Simulation summary

r2SCAN gives Hf4TiC5 [I4/m] an elastic stiffness constant C16 of 6.8 GPa.